[r2SCAN+rVV10] Sr2Nb5O9 (100) (space group P4/mmm): E_surf = 1.6 J/m2